{"compound": "InVO4-V", "method": "LDA (VWN)", "remark": "doubtful: it includes the strain energy of another functional's geometry", "structural energy difference relative to the Cmcm form [meV atom⁻¹]": 4.45}